DFT results

crystal & symmetry & functional & result \\
\hline
monoclinic Li$_2$CrO$_3$ & P2$_1$/m & r2SCAN+U & unit-cell volume (Z = 6) 356.0 Å³ \\
orthorhombic Li$_4$Pr$_3$Sn$_4$ & Immm & DFT (r2SCAN) & volume of the unit cell 533.7 Å³; number of atoms in the cell 22 \\
SnGe5 & P21/m & MACE-MPA-0 (machine-learned potential) & volume of the conventional unit cell (Z = 2) 301.7 Å³; volume per atom 25.15 Å³ \\
cubic Nb$_6$InGa & Pm$\bar{3}$ & MACE-MPA-0 (machine-learned potential) & cell volume 145.0 Å³; number of formula units Z 1 \\
orthorhombic RbNaSrBr$_4$ & Imma & DFT (r2SCAN) & unit cell volume (Z = 4) 1140 Å³ \\
monoclinic Ba$_2$SrCaTe$_4$ & P2/m & PET-MAD-S 1.6 (machine-learned potential) & unit cell volume 313.2 Å³; number of atoms in the cell 8; volume per atom 39.15 Å³ \\
orthorhombic AuBiCl$_4$ & Cmmm & PBE+D3(BJ) & unit-cell volume (12 atoms) 344.8 Å³ \\
BaOs2O6 & P-31m & hybrid DFT (HSE06) & unit-cell volume (Z = 1) 136.7 Å³ \\
tetragonal Ag$_7$Cu & I4/mmm & DFT (PBEsol) & conventional cell volume (16 atoms) 256.5 Å³; volume per atom 16.03 Å³ \\
rhombohedral CaTiCl$_6$ & R$\bar{3}$ & rev-vdW-DF2 & unit-cell volume (hexagonal axes) 590.4 Å³; number of atoms in the cell 24 \\
MgWSiO6 & P312 & DFT (r2SCAN) & cell volume V (9 atoms) 84.06 Å³; volume per atom 9.340 Å³ \\
Sc4AgAu3 & R-3m & DFT (r2SCAN) & cell volume V (hexagonal axes) 468.0 Å³; number of atoms in the cell 24; volume per atom 19.50 Å³ \\